Simulation summary

non-crystalline Si31.2B9.9O22.4N36.5 by r²SCAN+rVV10 (remark: a learned potential made the glass) → harmonic heat capacity (500 K) 1.01 J/(g K), harmonic heat capacity (600 K) 1.09 J/(g K)
Cs2CdF5 (space group P4/mmm, tetragonal) by r²SCAN → volume 23.0 Å³/atom
K4BeBi2 (space group R-3m) by r²SCAN+rVV10 → energy above hull 42 meV/atom, cohesive energy 2.19 eV/atom, density 3.34 g/cm³, formation energy with spin-orbit coupling -0.370 eV/atom
CaIn2S4 (space group Imma, orthorhombic) by r²SCAN → hole mass (along a) 0.35 m_e, hole mass (along c) 2.4 m_e, hole mass (along b) 5.8 m_e